Simulation summary

r2SCAN+rVV10 gives melt-quenched amorphous Al$_2$O$_3$-HfO$_2$ (molar ratio 63.9:36.1) (remark: a learned potential made the glass; this method failed its lab check; its conductivities tend to be low) a κ$_{AF}$(600 K) of 1.37 W/m·K. r2SCAN+rVV10 predicts that amorphous Sn48Zn37Ge15 oxide (remark: a learned potential made the glass; this method failed its lab check; its conductivities tend to be low) has a κ$_{AF}$(100 K) of 0.453 W/m·K, a κ$_{AF}$(150 K) of 0.597 W/m·K, a κ$_{AF}$(200 K) of 0.693 W/m·K, a κ$_{AF}$(250 K) of 0.758 W/m·K, a κ$_{AF}$(400 K) of 0.860 W/m·K and a κ$_{AF}$(500 K) of 0.890 W/m·K. r2SCAN+rVV10 predicts that melt-quenched amorphous N$_9$Si$_{91}$ (ρ = 2.351 g/cm³) (remark: a learned potential made the glass; this method failed its lab check; its conductivities tend to be low) has a κ$_{AF}$(100 K) of 0.456 W/m·K, a κ$_{AF}$(150 K) of 0.600 W/m·K, a κ$_{AF}$(200 K) of 0.682 W/m·K, a κ$_{AF}$(250 K) of 0.730 W/m·K, a κ$_{AF}$(400 K) of 0.793 W/m·K and a κ$_{AF}$(500 K) of 0.809 W/m·K. r2SCAN+rVV10 gives melt-quenched amorphous SiO$_2$-ZrO$_2$-TeO$_2$ (35 mol% SiO$_2$ and 15 mol% ZrO$_2$, balance TeO$_2$) (remark: a learned potential made the glass; this method failed its lab check; its conductivities tend to be low) a κ$_{AF}$(600 K) of 0.645 W/m·K. r2SCAN+rVV10 predicts that amorphous Hf57Al24Mg19 oxide (remark: a learned potential made the glass; this method failed its lab check; its conductivities tend to be low) has a κ$_{AF}$(600 K) of 1.04 W/m·K. r2SCAN+rVV10 gives melt-quenched amorphous Al$_2$O$_3$-SiO$_2$-TiO$_2$ (molar ratio 65.3:26.4:8.3) (remark: a learned potential made the glass; this method failed its lab check; its conductivities tend to be low) a κ$_{AF}$(100 K) of 0.530 W/m·K, a κ$_{AF}$(150 K) of 0.832 W/m·K, a κ$_{AF}$(200 K) of 1.06 W/m·K, a κ$_{AF}$(250 K) of 1.23 W/m·K, a κ$_{AF}$(400 K) of 1.52 W/m·K and a κ$_{AF}$(500 K) of 1.62 W/m·K. r2SCAN+rVV10 predicts that amorphous Ge26Ga8Te66 (remark: a learned potential made the glass; this method failed its lab check; its conductivities tend to be low) has a κ$_{AF}$(600 K) of 0.132 W/m·K. r2SCAN+rVV10 gives melt-quenched amorphous La$_{0.8}$Mg$_{0.12}$Sr$_{0.08}$O$_{1.28}$N$_{0.08}$ (remark: a learned potential made the glass; this method failed its lab check; its conductivities tend to be low) a κ$_{AF}$(600 K) of 0.777 W/m·K. r2SCAN+rVV10 gives melt-quenched amorphous Ge$_{42}$Te$_{29}$Se$_{22}$As$_7$ (remark: a learned potential made the glass; this method failed its lab check; its conductivities tend to be low) a κ$_{AF}$(600 K) of 0.162 W/m·K. r2SCAN+rVV10 gives amorphous Hf95Ge5 oxide (remark: a learned potential made the glass; this method failed its lab check; its conductivities tend to be low) a κ$_{AF}$(600 K) of 0.983 W/m·K. r2SCAN+rVV10 predicts that amorphous As39Ge26S35 (remark: a learned potential made the glass; this method failed its lab check; its conductivities tend to be low) has a κ$_{AF}$(600 K) of 0.204 W/m·K. r2SCAN+rVV10 gives melt-quenched amorphous Nb$_2$O$_5$-TiO$_2$-Ta$_2$O$_5$ (molar ratio 25.9:51.9:22.2) (remark: a learned potential made the glass; this method failed its lab check; its conductivities tend to be low) a κ$_{AF}$(600 K) of 0.982 W/m·K. r2SCAN+rVV10 predicts that melt-quenched amorphous Se$_{50}$As$_{27}$Sb$_{23}$ (remark: a learned potential made the glass; this method failed its lab check; its conductivities tend to be low) has a κ$_{AF}$(600 K) of 0.164 W/m·K. r2SCAN+rVV10 gives melt-quenched amorphous TiO$_2$-Y$_2$O$_3$ (molar ratio 93.6:6.4) (remark: a learned potential made the glass; this method failed its lab check; its conductivities tend to be low) a κ$_{AF}$(100 K) of 0.519 W/m·K, a κ$_{AF}$(150 K) of 0.770 W/m·K, a κ$_{AF}$(200 K) of 0.953 W/m·K, a κ$_{AF}$(250 K) of 1.08 W/m·K, a κ$_{AF}$(400 K) of 1.29 W/m·K and a κ$_{AF}$(500 K) of 1.36 W/m·K. r2SCAN+rVV10 gives melt-quenched amorphous SnO$_2$-doped In$_2$O$_3$ (16.5 mol% SnO$_2$) (remark: a learned potential made the glass; this method failed its lab check; its conductivities tend to be low) a κ$_{AF}$(100 K) of 0.461 W/m·K, a κ$_{AF}$(150 K) of 0.607 W/m·K, a κ$_{AF}$(200 K) of 0.707 W/m·K, a κ$_{AF}$(250 K) of 0.775 W/m·K, a κ$_{AF}$(400 K) of 0.877 W/m·K and a κ$_{AF}$(500 K) of 0.906 W/m·K. r2SCAN+rVV10 predicts that amorphous Sb13Ge5Te76S6 (remark: a learned potential made the glass; this method failed its lab check; its conductivities tend to be low) has a κ$_{AF}$(100 K) of 0.138 W/m·K, a κ$_{AF}$(150 K) of 0.142 W/m·K, a κ$_{AF}$(200 K) of 0.144 W/m·K, a κ$_{AF}$(250 K) of 0.145 W/m·K, a κ$_{AF}$(400 K) of 0.146 W/m·K and a κ$_{AF}$(500 K) of 0.146 W/m·K. r2SCAN+rVV10 predicts that melt-quenched amorphous TiO$_2$-SiO$_2$ (39 mol% SiO$_2$, balance TiO$_2$) (remark: a learned potential made the glass; this method failed its lab check; its conductivities tend to be low) has a κ$_{AF}$(600 K) of 1.16 W/m·K. r2SCAN+rVV10 predicts that melt-quenched amorphous SiO$_2$-MgO (molar ratio 82:18) (remark: a learned potential made the glass; this method failed its lab check; its conductivities tend to be low) has a κ$_{AF}$(100 K) of 0.470 W/m·K, a κ$_{AF}$(150 K) of 0.660 W/m·K, a κ$_{AF}$(200 K) of 0.791 W/m·K, a κ$_{AF}$(250 K) of 0.884 W/m·K, a κ$_{AF}$(400 K) of 1.05 W/m·K and a κ$_{AF}$(500 K) of 1.11 W/m·K. r2SCAN+rVV10 predicts that amorphous Si56Ge24Al20 oxide (remark: a learned potential made the glass; this method failed its lab check; its conductivities tend to be low) has a κ$_{AF}$(100 K) of 0.401 W/m·K, a κ$_{AF}$(150 K) of 0.534 W/m·K, a κ$_{AF}$(200 K) of 0.621 W/m·K, a κ$_{AF}$(250 K) of 0.681 W/m·K, a κ$_{AF}$(400 K) of 0.786 W/m·K and a κ$_{AF}$(500 K) of 0.824 W/m·K. r2SCAN+rVV10 gives melt-quenched amorphous Se$_{66}$Ge$_{22}$S$_7$Te$_5$ (remark: a learned potential made the glass; this method failed its lab check; its conductivities tend to be low) a κ$_{AF}$(100 K) of 0.120 W/m·K, a κ$_{AF}$(150 K) of 0.127 W/m·K, a κ$_{AF}$(200 K) of 0.130 W/m·K, a κ$_{AF}$(250 K) of 0.131 W/m·K, a κ$_{AF}$(400 K) of 0.133 W/m·K and a κ$_{AF}$(500 K) of 0.134 W/m·K. r2SCAN+rVV10 gives melt-quenched amorphous Ge$_{50}$Te$_{33}$Se$_{17}$ (remark: a learned potential made the glass; this method failed its lab check; its conductivities tend to be low) a κ$_{AF}$(100 K) of 0.169 W/m·K, a κ$_{AF}$(150 K) of 0.179 W/m·K, a κ$_{AF}$(200 K) of 0.183 W/m·K, a κ$_{AF}$(250 K) of 0.185 W/m·K, a κ$_{AF}$(400 K) of 0.187 W/m·K and a κ$_{AF}$(500 K) of 0.187 W/m·K. r2SCAN+rVV10 predicts that melt-quenched amorphous Nb$_2$O$_5$-Ta$_2$O$_5$-TiO$_2$ (molar ratio 33.9:23.6:42.5) (remark: a learned potential made the glass; this method failed its lab check; its conductivities tend to be low) has a κ$_{AF}$(100 K) of 0.387 W/m·K, a κ$_{AF}$(150 K) of 0.531 W/m·K, a κ$_{AF}$(200 K) of 0.634 W/m·K, a κ$_{AF}$(250 K) of 0.708 W/m·K, a κ$_{AF}$(400 K) of 0.834 W/m·K and a κ$_{AF}$(500 K) of 0.875 W/m·K. r2SCAN+rVV10 predicts that amorphous Si76Zr24 oxide (remark: a learned potential made the glass; the cells have voids; this method failed its lab check; its conductivities tend to be low) has a κ$_{AF}$(600 K) of 0.894 W/m·K. r2SCAN+rVV10 gives amorphous Ge26Se50Te24 (remark: a learned potential made the glass; this method failed its lab check; its conductivities tend to be low) a κ$_{AF}$(600 K) of 0.134 W/m·K. r2SCAN+rVV10 gives amorphous Ti66W22Nb12 oxide (remark: a learned potential made the glass; this method failed its lab check; its conductivities tend to be low) a κ$_{AF}$(100 K) of 0.418 W/m·K, a κ$_{AF}$(150 K) of 0.591 W/m·K, a κ$_{AF}$(200 K) of 0.715 W/m·K, a κ$_{AF}$(250 K) of 0.805 W/m·K, a κ$_{AF}$(400 K) of 0.956 W/m·K and a κ$_{AF}$(500 K) of 1.01 W/m·K. r2SCAN+rVV10 gives melt-quenched amorphous Al$_2$O$_3$-SiO$_2$-MgO (molar ratio 39.9:32.2:28) (remark: a learned potential made the glass; this method failed its lab check; its conductivities tend to be low) a κ$_{AF}$(600 K) of 1.54 W/m·K. r2SCAN+rVV10 gives melt-quenched amorphous Se$_{34}$Te$_{29}$Ge$_{27}$Sb$_{10}$ (remark: a learned potential made the glass; this method failed its lab check; its conductivities tend to be low) a κ$_{AF}$(600 K) of 0.142 W/m·K. r2SCAN+rVV10 predicts that melt-quenched amorphous Nb$_2$O$_5$-GeO$_2$-ZrO$_2$ (molar ratio 56.2:21.9:21.9) (remark: a learned potential made the glass; this method failed its lab check; its conductivities tend to be low) has a κ$_{AF}$(100 K) of 0.399 W/m·K, a κ$_{AF}$(150 K) of 0.540 W/m·K, a κ$_{AF}$(200 K) of 0.639 W/m·K, a κ$_{AF}$(250 K) of 0.710 W/m·K, a κ$_{AF}$(400 K) of 0.830 W/m·K and a κ$_{AF}$(500 K) of 0.869 W/m·K. r2SCAN+rVV10 gives melt-quenched amorphous SiO$_2$-Y$_2$O$_3$-Al$_2$O$_3$ (molar ratio 78.8:16.4:4.8) (remark: a learned potential made the glass; this method failed its lab check; its conductivities tend to be low) a κ$_{AF}$(100 K) of 0.397 W/m·K, a κ$_{AF}$(150 K) of 0.535 W/m·K, a κ$_{AF}$(200 K) of 0.630 W/m·K, a κ$_{AF}$(250 K) of 0.698 W/m·K, a κ$_{AF}$(400 K) of 0.819 W/m·K and a κ$_{AF}$(500 K) of 0.864 W/m·K. r2SCAN+rVV10 gives melt-quenched amorphous HfO$_2$-Y$_2$O$_3$ (molar ratio 93.6:6.4) (remark: a learned potential made the glass; this method failed its lab check; its conductivities tend to be low) a κ$_{AF}$(100 K) of 0.414 W/m·K, a κ$_{AF}$(150 K) of 0.573 W/m·K, a κ$_{AF}$(200 K) of 0.693 W/m·K, a κ$_{AF}$(250 K) of 0.780 W/m·K, a κ$_{AF}$(400 K) of 0.920 W/m·K and a κ$_{AF}$(500 K) of 0.964 W/m·K. r2SCAN+rVV10 predicts that melt-quenched amorphous Si$_{0.76}$C$_{0.06}$H$_{0.18}$ (ρ = 2.363 g/cm³) (remark: a learned potential made the glass; the alloy has partly unmixed; this method failed its lab check; its conductivities tend to be low) has a κ$_{AF}$(100 K) of 0.389 W/m·K, a κ$_{AF}$(150 K) of 0.507 W/m·K, a κ$_{AF}$(200 K) of 0.577 W/m·K, a κ$_{AF}$(250 K) of 0.619 W/m·K, a κ$_{AF}$(400 K) of 0.676 W/m·K and a κ$_{AF}$(500 K) of 0.691 W/m·K. r2SCAN+rVV10 predicts that melt-quenched amorphous ZrO$_2$-TiO$_2$-SiO$_2$ (30 mol% TiO$_2$ and 12 mol% SiO$_2$, balance ZrO$_2$) (remark: a learned potential made the glass; this method failed its lab check; its conductivities tend to be low) has a κ$_{AF}$(600 K) of 1.19 W/m·K.